DFT results

| compound | space group | case | theory | result |
|---|---|---|---|---|
| double perovskite Sr2EuRuO6 | - | at 300 kelvin | r2SCAN | cubic force at classical thermal amplitudes (% of harmonic) 16; percent 4-phonon contribution to τ⁻¹ of heat-carrying phonons 7; coherences' conductivity κ_C as a percentage of total lattice thermal conductivity 13 |
| triclinic Pd3(AsO4)2 | P-1 | at 300 kelvin | r2SCAN | cubic force at classical thermal amplitudes (% of harmonic) 17; percent 4-phonon contribution to τ⁻¹ of heat-carrying phonons 15; coherences' conductivity κ_C as a percentage of total lattice thermal conductivity 2 |
| tetragonal Nb2Co2AlBi | I-42d | at 600 kelvin | r2SCAN | cubic force at classical thermal amplitudes (% of harmonic) 16; percent 4-phonon contribution to τ⁻¹ of heat-carrying phonons 4; coherences' conductivity κ_C as a percentage of total lattice thermal conductivity 4 |
| tetragonal CuGaGeS4 | I-4 | at 300 kelvin | r2SCAN | cubic force at classical thermal amplitudes (% of harmonic) 18; percent 4-phonon contribution to τ⁻¹ of heat-carrying phonons 12; coherences' conductivity κ_C as a percentage of total lattice thermal conductivity 1 |
| triclinic AgPdO(PO4) | P-1 | at 300 kelvin | r2SCAN | cubic force at classical thermal amplitudes (% of harmonic) 15; percent 4-phonon contribution to τ⁻¹ of heat-carrying phonons 13; coherences' conductivity κ_C as a percentage of total lattice thermal conductivity 21 |
| chalcopyrite MgSiAs2 | - | at 600 kelvin | r2SCAN | cubic force at classical thermal amplitudes (% of harmonic) 24; percent 4-phonon contribution to τ⁻¹ of heat-carrying phonons 19; coherences' conductivity κ_C as a percentage of total lattice thermal conductivity 2 |
| orthorhombic Li2B2S5 | Cmcm | at 300 kelvin | r2SCAN | cubic force at classical thermal amplitudes (% of harmonic) 17; percent 4-phonon contribution to τ⁻¹ of heat-carrying phonons 13 |
| rhombohedral AcHICl | R3m | at 300 kelvin | r²SCAN+rVV10 | cubic force at classical thermal amplitudes (% of harmonic) 20; percent 4-phonon contribution to τ⁻¹ of heat-carrying phonons 9; coherences' conductivity κ_C as a percentage of total lattice thermal conductivity 1 |
| hexagonal Na6WP4 | P6_3mc | at 600 kelvin | r2SCAN | cubic force at classical thermal amplitudes (% of harmonic) 30; percent 4-phonon contribution to τ⁻¹ of heat-carrying phonons 11; coherences' conductivity κ_C as a percentage of total lattice thermal conductivity 25 |
| orthorhombic KCu(CO3)F | Pmc2_1 | at 300 kelvin | r2SCAN | cubic force at classical thermal amplitudes (% of harmonic) 14; percent 4-phonon contribution to τ⁻¹ of heat-carrying phonons 25; coherences' conductivity κ_C as a percentage of total lattice thermal conductivity 21 |
| trigonal SrMg2Bi2 | P-3m1 | at 300 kelvin | r²SCAN+rVV10 | cubic force at classical thermal amplitudes (% of harmonic) 21; percent 4-phonon contribution to τ⁻¹ of heat-carrying phonons 12; coherences' conductivity κ_C as a percentage of total lattice thermal conductivity 1 |
| rhombohedral SrNi3(CO3)4 | R32 | at 300 kelvin | r²SCAN+U | cubic force at classical thermal amplitudes (% of harmonic) 13; percent 4-phonon contribution to τ⁻¹ of heat-carrying phonons 38; coherences' conductivity κ_C as a percentage of total lattice thermal conductivity 18 |
| KSmHP3O10 | P-1 | at 300 K | r2SCAN | cubic force at classical thermal amplitudes (% of harmonic) 13; percent 4-phonon contribution to τ⁻¹ of heat-carrying phonons 15; coherences' conductivity κ_C as a percentage of total lattice thermal conductivity 23 |
| BaGe2P2 | P42mc | at 300 K | r2SCAN | cubic force at classical thermal amplitudes (% of harmonic) 18; percent 4-phonon contribution to τ⁻¹ of heat-carrying phonons 8; coherences' conductivity κ_C as a percentage of total lattice thermal conductivity 7 |
| triclinic Mg(AsF6)2 | P-1 | at 300 kelvin | r²SCAN+rVV10 | cubic force at classical thermal amplitudes (% of harmonic) 15; percent 4-phonon contribution to τ⁻¹ of heat-carrying phonons 22; coherences' conductivity κ_C as a percentage of total lattice thermal conductivity 14 |
| ilmenite CdTiO3 | R-3 | at 300 kelvin | r2SCAN | cubic force at classical thermal amplitudes (% of harmonic) 15; percent 4-phonon contribution to τ⁻¹ of heat-carrying phonons 8; coherences' conductivity κ_C as a percentage of total lattice thermal conductivity 7 |